Within GGA-PBEsol, Li3TiTaSi2O10 in Cmme is found to have a calculated band gap of 3.3 eV.

Within r2SCAN meta-GGA, La2Pt4Ge3As in P-4m2 is found to have a calculated band gap of 0.0 eV.

Within HSE06 hybrid DFT, Ba3AlS4Cl in Pnma is found to have a calculated band gap of 4.2 eV.

InSc3N4 in R3m (+3.6% biaxial strain in the (0001) plane) was studied in evGW0@r2SCAN, where its calculated band gap equals 2.5 eV.

MgHg2S3 in Imm2 was studied in HSE06 hybrid DFT, where its calculated band gap equals 1.5 eV.

Sr3Ca3SnS8 in R-3m (-1.5% uniaxial strain parallel to [11-20]) was studied in GGA-PBEsol, where its calculated band gap equals 1.0 eV.

Within r2SCAN meta-GGA, Yb2Ta6C7 in P-3m1 is found to have a calculated band gap of 0.0 eV.

Within LAK, ZrAgAl in P-6m2 (+0.75% uniaxial strain along [0001]) is found to have a calculated band gap of 0.0 eV.

Within HSE06 hybrid DFT, C32H28N2O6S2 in P-1 is found to have a calculated band gap of 3.1 eV.

Within r2SCAN+rVV10, Ba2PdAg3Bi4 in P-4m2 is found to have a calculated band gap of 0.0 eV.

CuMn5Cl12 in C2/m was studied in HSE06 hybrid DFT, where its calculated band gap equals 2.0 eV.

Within HSE06 hybrid DFT, C20H26N10O14 in P-1 is found to have a calculated band gap of 2.9 eV.

Within r2SCAN meta-GGA, Zr3AuZn2 in P4/mmm is found to have a calculated band gap of 0.0 eV.

MgSc2O4 in Cmce was studied in HSE06 hybrid DFT, where its calculated band gap equals 5.2 eV.

Mg3TaPt12 in P4/mmm was studied in r2SCAN meta-GGA, where its calculated band gap equals 0.0 eV.

Within HSE06 hybrid DFT, RbK2Br3 in Immm is found to have a calculated band gap of 5.6 eV.

Mg3Sc2UN6 in C2/m was studied in HSE06 hybrid DFT, where its calculated band gap equals 2.7 eV.

Within r2SCAN meta-GGA, MoRu3 in P-6m2 is found to have a calculated band gap of 0.0 eV.

CaTi2SnO6 in Amm2 was studied in HSE06 hybrid DFT, where its calculated band gap equals 3.0 eV.

CdO in Fm-3m (+2.4% biaxial strain in the (001) plane, other dimensions held) was studied in GGA-PBEsol, where its calculated band gap equals 0.0 eV. Experimentally, unstrained CdO (rocksalt, Fm-3m) has a band gap of 0.84 eV (300 K, indirect).

NaLiS in P4/nmm was studied in HSE06 hybrid DFT, where its calculated band gap equals 4.2 eV.

Within r2SCAN meta-GGA, Pb5CdSe3Te3 in P3m1 is found to have a calculated band gap of 0.8 eV.

KLi2SbSeS3 in Cm was studied in r2SCAN meta-GGA, where its calculated band gap equals 2.3 eV.

Within HSE06 hybrid DFT, SmPd3S4 in Pm-3n (remark: 4f levels left out) is found to have a calculated band gap of 0.0 eV.

Within HSE06 hybrid DFT, SrZnBiH in P3m1 is found to have a calculated band gap of 1.1 eV.

Within r2SCAN+rVV10, Pb4GeTeS4 in R3m is found to have a calculated band gap of 0.7 eV.

LiErGe in P-62m was studied in HSE06 hybrid DFT (remark: 4f levels left out), where its calculated band gap equals 0.0 eV.

Ba2Ag2SbP in P-6m2 was studied in HSE06 hybrid DFT, where its calculated band gap equals 0.5 eV.

GeS2 in C2 was studied in HSE06 hybrid DFT, where its calculated band gap equals 3.8 eV. As measured, GeS2 (amorphous) has an optical gap of 3.07 eV.

A (010) slab of InBi (with a thickness of about 8 Å, orientation given in the ordered crystal's own axes) was studied in WC, where its calculated band gap equals 0.0 eV.

Within HSE06 hybrid DFT, CsSbSe2 in P21/c is found to have a calculated band gap of 1.9 eV.

Within TASK, ZnSc2S4 thiospinel (using the r²SCAN-relaxed structure) is found to have a calculated band gap of 1.5 eV. Measurements on it find an optical gap of 2.1 eV (spinel, optical absorption).